First-principles data

Hf₂InC (hafnium indium carbide) (space group No. 160) / HSE06 / density of states within about 0.2 eV of the Fermi level: 0.183 states/eV per atom / mean Fermi velocity: 7.670 10⁵ m/s / energy relative to the P63/mmc structure: 30.26 meV/atom
ScSeS (space group P21) / OFR2 (remark: doubtful: the cell's symmetry or starting geometry may have kept it from a lower structure) / density of states within about 0.2 eV of the Fermi level: 0.000 states/eV per atom
W₂Pt₃Pd (space group No. 25) / r2SCAN+rVV10 / density of states within about 0.2 eV of the Fermi level: 0.543 states/eV per atom
Rh₄SiP (space group No. 166) / optB88-vdW / density of states within about 0.2 eV of the Fermi level: 0.501 states/eV per atom
Al3N2As (space group P3m1) / rev-vdW-DF2 / density of states within about 0.2 eV of the Fermi level: 0.171 states/eV per atom
Ag₉Cu (space group No. 123) / HSE06 / density of states within about 0.2 eV of the Fermi level: 0.243 states/eV per atom
Ti5Ru6As (space group Immm), (001) surface, 6.4 Å film / PBEsol / density of states within about 0.2 eV of the Fermi level: 0.793 states/eV per atom
MoAl2 (space group P2/m), on the lattice of TiAl2 / WC / density of states within about 0.2 eV of the Fermi level: 0.760 states/eV per atom
ScAl2Si (space group Cmcm) / AM05 / density of states within about 0.2 eV of the Fermi level: 0.491 states/eV per atom
Pt₂Ga (space group No. 194), on the lattice of Pt2Al / HLE17 / density of states within about 0.2 eV of the Fermi level: 0.216 states/eV per atom
Ta₂Mo₃(1 0 1) surface (space group No. 123), 12.5 Å film / HSE12s / density of states within about 0.2 eV of the Fermi level: 0.622 states/eV per atom
NaCl-type mercury oxide, at 8 GPa / PBEsol / density of states within about 0.2 eV of the Fermi level: 0.368 states/eV per atom / mean Fermi velocity: 3.364 10⁵ m/s
La₂Rh₂PdGe₃ (space group No. 38), on the lattice of La2Rh2PdSi3 / r2SCAN / density of states within about 0.2 eV of the Fermi level: 0.425 states/eV per atom
Zr5Cu3 (space group P4/mmm), +1% biaxial strain in the (001) plane / r2SCAN / density of states within about 0.2 eV of the Fermi level: 0.839 states/eV per atom / energy relative to the unstrained cell: 1.588 meV/atom / mean in-plane stress, positive in tension: 1.268 GPa
NbCu₇ (space group No. 225), -0.8% biaxial strain in the (001) plane / r2SCAN (remark: doubtful) / density of states within about 0.2 eV of the Fermi level: 0.443 states/eV per atom / largest spin moment on one atom: 1.030 μB
AgSnF₆ (space group No. 2), -1.5% biaxial strain in the (001) plane / LAK / density of states within about 0.2 eV of the Fermi level: 0.615 states/eV per atom